- Mg2P2O7 (space group P21/c): PET-OMat-S (machine-learned potential) volume of the unit cell (22 atoms) 240.4 Å³
- Pb3RhLa (space group I4mm): PBE unit-cell volume 285.9 Å³, number of formula units Z 2, volume per atom 28.59 Å³
- α-quartz GeO2 (space group P3121): SevenNet-l3i5 (machine-learned potential) conventional cell volume (Z = 3) 129.7 Å³
- Ti2PbBaO6 (space group I4mm): PET-OMat-S+D3(BJ) (machine-learned potential) unit cell volume 259.7 Å³, number of formula units Z 2
- MoV3B4 (space group Pm): SevenNet-0 (machine-learned potential) volume of the unit cell 76.04 Å³, number of formula units Z 1, volume per atom 9.505 Å³
- Al2S2ClBr (space group Cm): HSE06+D3 cell volume V (12 atoms) 319.2 Å³, volume per atom 26.60 Å³
- BiCa2Sb2 (space group Immm): PBEsol cell volume V (Z = 2) 294.2 Å³
- UPaBaO6 (space group P-31c): r2SCAN unit-cell volume (18 atoms) 331.7 Å³